First-principles data

| compound | space group | system | method | remark | result | experiment |
|---|---|---|---|---|---|---|
| Na2S5 | No. 56 | no spin | HSE06 | - | theoretical direct band gap 2.27 eV; ρ 1.90 g/cm³ | Na2S5 (Pnma): density 2.08 g/cm³ |
| film of monoclinic Co2Al9 (101) on trigonal CaMg2As2 (0001) | - | - | r²SCAN+rVV10 | this method failed a lab check: work of separation | ideal work of separation (W_sep) 1.34 J/m² | - |